1. NiS2 [Pnnm]: PET-OMat-S (machine-learned potential) conventional cell volume 90.45 Å³, number of formula units Z 2
2. orthorhombic K2LiBi [Cmcm, No. 63]: GGA-PBEsol conventional cell volume (16 atoms) 582.6 Å³
3. γ-TiCu: EAM (force field) conventional cell volume 59.39 Å³, number of atoms in the cell 4
4. Cu2ZnSnS4 [I-4]: r²SCAN conventional cell volume (16 atoms) 317.0 Å³, volume per atom 19.81 Å³
5. cubic NaTaO3 [Pm-3m, No. 221]: GGA-PBE conventional cell volume 63.02 Å³, number of atoms in the cell 5
6. monoclinic Si8Ge3C [Pm, No. 6]: PET-MAD-S 1.6 (machine-learned potential) conventional cell volume 220.4 Å³, number of formula units Z 1, volume per atom 18.36 Å³
7. tetragonal LiLuO2 [I41/amd, No. 141]: r²SCAN conventional cell volume 189.3 Å³, number of formula units Z 4
8. triclinic Li2Sc2TiRu3O12 [P1, No. 1]: r²SCAN conventional cell volume (20 atoms) 203.6 Å³, volume per atom 10.18 Å³
9. trigonal GeSi5 [P3m1, No. 156]: GFN1-xTB (tight binding) conventional cell volume (Z = 1) 133.9 Å³
10. orthorhombic LiCaSb [Pnma, No. 62]: r²SCAN conventional cell volume (12 atoms) 294.8 Å³
11. cubic Hf2SiN4 [Fd-3m, No. 227]: PET-MAD-S 1.6 (machine-learned potential) conventional cell volume 637.4 Å³, number of atoms in the cell 56
12. tetragonal Zn8Ge [I4/mmm, No. 139]: GGA-PBEsol conventional cell volume 264.9 Å³, number of atoms in the cell 18
13. Mn4Co2PdNi [Amm2]: GGA-PBEsol (remark: doubtful: the cells may differ in a second way, such as a distortion that only some of them made, so their differences needn't come from the stated change) conventional cell volume (Z = 2) 196.3 Å³, volume per atom 12.27 Å³
14. Si2AsH [Pnma]: r²SCAN+D4 conventional cell volume (Z = 4) 301.1 Å³
15. orthorhombic Y2IrTaO7 [Imma, No. 74]: r²SCAN conventional cell volume (Z = 4) 539.9 Å³
16. monoclinic Ag5Au3 [P2/m, No. 10]: GGA-PBEsol conventional cell volume 134.1 Å³, number of atoms in the cell 8
17. monoclinic YSeF [C2/m, No. 12]: HSE conventional cell volume 255.3 Å³, number of atoms in the cell 12
18. tetragonal Ir2PdGa3 [P4/mmm, No. 123]: GGA-PBEsol conventional cell volume 83.95 Å³, number of formula units Z 1
19. rhombohedral Y3P2 [R-3m, No. 166]: OFR2 conventional cell volume (hexagonal axes) 384.9 Å³, number of atoms in the cell 15, volume per atom 25.66 Å³
20. rhombohedral SnSi7 [R3, No. 146]: PET-OMAD-S (machine-learned potential) conventional cell volume (hexagonal axes) 459.5 Å³, number of formula units Z 3
21. tetragonal Ca3Sc [P4/nmm, No. 129]: r²SCAN conventional cell volume (Z = 6) 915.8 Å³
22. Rh [Fm-3m]: r²SCAN+rVV10 conventional cell volume (4 atoms) 54.32 Å³
23. MnPd2PtO6 [Cmmm]: MACE-MPA-0 (machine-learned potential) conventional cell volume 234.1 Å³, number of formula units Z 2
24. triclinic Cd2SnPbPAs3 [P1, No. 1]: PET-OMAD-S (machine-learned potential) conventional cell volume (Z = 1) 223.4 Å³, volume per atom 27.92 Å³